Within r²SCAN, silver hexafluorotantalate (#163) is found to have a ratio of bulk to shear moduli (K/G) of 2.05, a longitudinal sound velocity v$_{L}$ of 1.79 km/s, a speed of sound (transverse waves) of 0.97 km/s, an average acoustic velocity of 1.08 km/s, a T$_{D}$ of 127 K and a minimum lattice thermal conductivity κ$_{min}$ of 0.32 W/(m·K).
V2WMo (F-43m) was studied in r²SCAN (remark: metallic, and in good metals electrons carry most of the heat), where its ratio of bulk to shear moduli (K/G) equals 3.83, its longitudinal sound velocity v$_{L}$ equals 5.49 km/s, its speed of sound (transverse waves) equals 2.42 km/s, its average acoustic velocity equals 2.73 km/s, its T$_{D}$ equals 333 K and its minimum lattice thermal conductivity κ$_{min}$ equals 0.97 W/(m·K).
Within r2SCAN+rVV10, La8SiSe4S3 (R-3m) (remark: metallic, and in good metals electrons carry most of the heat) is found to have a ratio of bulk to shear moduli (K/G) of 1.86, a longitudinal sound velocity v$_{L}$ of 4.71 km/s, a speed of sound (transverse waves) of 2.64 km/s, an average acoustic velocity of 2.93 km/s, a T$_{D}$ of 290 K and a minimum lattice thermal conductivity κ$_{min}$ of 0.61 W/(m·K).
Cs$_{3}$AsO$_{3}$S (#11) was studied in r2SCAN+rVV10, where its ratio of bulk to shear moduli (K/G) equals 2.02, its longitudinal sound velocity v$_{L}$ equals 3.16 km/s, its speed of sound (transverse waves) equals 1.73 km/s, its average acoustic velocity equals 1.93 km/s, its T$_{D}$ equals 196 K and its minimum lattice thermal conductivity κ$_{min}$ equals 0.43 W/(m·K).
Within r2SCAN+rVV10, Tl$_{2}$BaO$_{2}$ (#166) is found to have a ratio of bulk to shear moduli (K/G) of 2.52, a longitudinal sound velocity v$_{L}$ of 2.60 km/s, a speed of sound (transverse waves) of 1.33 km/s, an average acoustic velocity of 1.49 km/s, a T$_{D}$ of 157 K and a minimum lattice thermal conductivity κ$_{min}$ of 0.37 W/(m·K).
Within r2SCAN+rVV10, C$_{4}$H$_{12}$N$_{2}$NiO$_{6}$S$_{2}$ (#14) is found to have a ratio of bulk to shear moduli (K/G) of 1.64, a longitudinal sound velocity v$_{L}$ of 4.40 km/s, a speed of sound (transverse waves) of 2.55 km/s, an average acoustic velocity of 2.83 km/s, a T$_{D}$ of 411 K and a minimum lattice thermal conductivity κ$_{min}$ of 1.3 W/(m·K).
Within r2SCAN+rVV10, Cs$_{3}$CdCl$_{5}$ (#140) is found to have a ratio of bulk to shear moduli (K/G) of 1.84, a longitudinal sound velocity v$_{L}$ of 2.71 km/s, a speed of sound (transverse waves) of 1.52 km/s, an average acoustic velocity of 1.69 km/s, a T$_{D}$ of 155 K and a minimum lattice thermal conductivity κ$_{min}$ of 0.30 W/(m·K).
Y$_{3}$(BO$_{3}$)S$_{3}$ (#2) was studied in r²SCAN, where its ratio of bulk to shear moduli (K/G) equals 2.02, its longitudinal sound velocity v$_{L}$ equals 6.28 km/s, its speed of sound (transverse waves) equals 3.43 km/s, its average acoustic velocity equals 3.83 km/s, its T$_{D}$ equals 449 K and its minimum lattice thermal conductivity κ$_{min}$ equals 1.1 W/(m·K).
Within r2SCAN+rVV10, Ba$_{2}$In$_{5}$P$_{5}$ (#62) is found to have a ratio of bulk to shear moduli (K/G) of 1.63, a longitudinal sound velocity v$_{L}$ of 4.27 km/s, a speed of sound (transverse waves) of 2.48 km/s, an average acoustic velocity of 2.76 km/s, a T$_{D}$ of 276 K and a minimum lattice thermal conductivity κ$_{min}$ of 0.58 W/(m·K).
La$_{6}$NiAl$_{2}$ (#189) was studied in r²SCAN (remark: metallic, and in good metals electrons carry most of the heat), where its ratio of bulk to shear moduli (K/G) equals 2.10, its longitudinal sound velocity v$_{L}$ equals 3.26 km/s, its speed of sound (transverse waves) equals 1.76 km/s, its average acoustic velocity equals 1.96 km/s, its T$_{D}$ equals 189 K and its minimum lattice thermal conductivity κ$_{min}$ equals 0.40 W/(m·K).
Tb$_{3}$Ag$_{3}$Ga$_{8}$ (#71) was studied in r²SCAN (remark: metallic, and in good metals electrons carry most of the heat), where its ratio of bulk to shear moduli (K/G) equals 1.75, its longitudinal sound velocity v$_{L}$ equals 4.29 km/s, its speed of sound (transverse waves) equals 2.44 km/s, its average acoustic velocity equals 2.71 km/s, its T$_{D}$ equals 304 K and its minimum lattice thermal conductivity κ$_{min}$ equals 0.72 W/(m·K).
Y$_{7}$Cu$_{2}$Te$_{2}$ (#44) was studied in r²SCAN (remark: metallic, and in good metals electrons carry most of the heat), where its ratio of bulk to shear moduli (K/G) equals 1.87, its longitudinal sound velocity v$_{L}$ equals 4.31 km/s, its speed of sound (transverse waves) equals 2.41 km/s, its average acoustic velocity equals 2.68 km/s, its T$_{D}$ equals 265 K and its minimum lattice thermal conductivity κ$_{min}$ equals 0.56 W/(m·K).
RbC$_{2}$N$_{7}$O$_{6}$ (#2) was studied in r²SCAN, where its ratio of bulk to shear moduli (K/G) equals 1.86, its longitudinal sound velocity v$_{L}$ equals 2.83 km/s, its speed of sound (transverse waves) equals 1.58 km/s, its average acoustic velocity equals 1.76 km/s, its T$_{D}$ equals 220 K and its minimum lattice thermal conductivity κ$_{min}$ equals 0.58 W/(m·K).
Within r²SCAN, Y2MgHfO6 (R3) is found to have a ratio of bulk to shear moduli (K/G) of 1.89, a longitudinal sound velocity v$_{L}$ of 6.14 km/s, a speed of sound (transverse waves) of 3.42 km/s, an average acoustic velocity of 3.80 km/s, a T$_{D}$ of 486 K and a minimum lattice thermal conductivity κ$_{min}$ of 1.3 W/(m·K).
Within r²SCAN, Ti$_{4}$RhAu (#123) (remark: metallic, and in good metals electrons carry most of the heat) is found to have a ratio of bulk to shear moduli (K/G) of 2.27, a longitudinal sound velocity v$_{L}$ of 5.44 km/s, a speed of sound (transverse waves) of 2.86 km/s, an average acoustic velocity of 3.20 km/s, a T$_{D}$ of 377 K and a minimum lattice thermal conductivity κ$_{min}$ of 0.97 W/(m·K).
thallium(III) bromide (#12) was studied in r2SCAN+rVV10, where its ratio of bulk to shear moduli (K/G) equals 1.99, its longitudinal sound velocity v$_{L}$ equals 2.05 km/s, its speed of sound (transverse waves) equals 1.12 km/s, its average acoustic velocity equals 1.25 km/s, its T$_{D}$ equals 117 K and its minimum lattice thermal conductivity κ$_{min}$ equals 0.24 W/(m·K).
Within r²SCAN, La2Pt3AgAl4 (P-4m2) (remark: metallic, and in good metals electrons carry most of the heat) is found to have a ratio of bulk to shear moduli (K/G) of 4.63, a longitudinal sound velocity v$_{L}$ of 4.06 km/s, a speed of sound (transverse waves) of 1.66 km/s, an average acoustic velocity of 1.88 km/s, a T$_{D}$ of 207 K and a minimum lattice thermal conductivity κ$_{min}$ of 0.56 W/(m·K).
HfTa4B6 (Cmmm) was studied in r²SCAN (remark: metallic, and in good metals electrons carry most of the heat), where its ratio of bulk to shear moduli (K/G) equals 1.24, its longitudinal sound velocity v$_{L}$ equals 6.70 km/s, its speed of sound (transverse waves) equals 4.18 km/s, its average acoustic velocity equals 4.61 km/s, its T$_{D}$ equals 620 K and its minimum lattice thermal conductivity κ$_{min}$ equals 1.7 W/(m·K).
Within r²SCAN, LaHfIr (#129) (remark: metallic, and in good metals electrons carry most of the heat) is found to have a ratio of bulk to shear moduli (K/G) of 5.48, a longitudinal sound velocity v$_{L}$ of 3.32 km/s, a speed of sound (transverse waves) of 1.27 km/s, an average acoustic velocity of 1.44 km/s, a T$_{D}$ of 148 K and a minimum lattice thermal conductivity κ$_{min}$ of 0.39 W/(m·K).
Ba3YIr2O9 (P63/mmc) was studied in r²SCAN (remark: metallic, and in good metals electrons carry most of the heat), where its ratio of bulk to shear moduli (K/G) equals 2.86, its longitudinal sound velocity v$_{L}$ equals 4.99 km/s, its speed of sound (transverse waves) equals 2.44 km/s, its average acoustic velocity equals 2.74 km/s, its T$_{D}$ equals 334 K and its minimum lattice thermal conductivity κ$_{min}$ equals 0.92 W/(m·K).
Within r²SCAN, Mg$_{2}$FeCuGa$_{4}$ (#38) (remark: metallic, and in good metals electrons carry most of the heat) is found to have a ratio of bulk to shear moduli (K/G) of 2.28, a longitudinal sound velocity v$_{L}$ of 4.77 km/s, a speed of sound (transverse waves) of 2.51 km/s, an average acoustic velocity of 2.80 km/s, a T$_{D}$ of 331 K and a minimum lattice thermal conductivity κ$_{min}$ of 0.86 W/(m·K).
Ti$_{2}$Ni$_{2}$InSb (#122) was studied in r²SCAN, where its ratio of bulk to shear moduli (K/G) equals 1.84, its longitudinal sound velocity v$_{L}$ equals 5.65 km/s, its speed of sound (transverse waves) equals 3.17 km/s, its average acoustic velocity equals 3.53 km/s, its T$_{D}$ equals 407 K and its minimum lattice thermal conductivity κ$_{min}$ equals 1.0 W/(m·K).
Within r²SCAN, Ta4Ga2N (Pbam) (remark: metallic, and in good metals electrons carry most of the heat) is found to have a ratio of bulk to shear moduli (K/G) of 1.88, a longitudinal sound velocity v$_{L}$ of 5.19 km/s, a speed of sound (transverse waves) of 2.89 km/s, an average acoustic velocity of 3.22 km/s, a T$_{D}$ of 385 K and a minimum lattice thermal conductivity κ$_{min}$ of 0.99 W/(m·K).
Within r2SCAN+U, A-site-ordered perovskite Mn4Cu3PrO12 (remark: metallic, and in good metals electrons carry most of the heat) is found to have a ratio of bulk to shear moduli (K/G) of 1.99, a longitudinal sound velocity v$_{L}$ of 7.51 km/s, a speed of sound (transverse waves) of 4.12 km/s, an average acoustic velocity of 4.59 km/s, a T$_{D}$ of 640 K and a minimum lattice thermal conductivity κ$_{min}$ of 1.9 W/(m·K).